Computed values

Crystal, Symmetry, Method, Remark, Result
Co3Fe2Ni3, P4mm, vdW-DF-cx, another spin order may be lower, magnetic moment per formula unit 11.61 μB
La2S5, Immm, r2SCAN+rVV10, -, magnetic moment 0.00 μB/formula unit
IrAsS, Pca21, DFT (PBE), -, total magnetization per formula unit 0.00 Bohr magnetons
Bi3KO6, R3, r2SCAN meta-GGA, -, total spin moment per formula unit 0.00 μB